* GaAsO4·H2O (C2/c, No. 15): r²SCAN conduction-band effective mass 0.42 m₀
* Cs3Rb3TeSe5 (P31m), 1 + 1 superlattice: WC conduction-band effective mass 0.39 m₀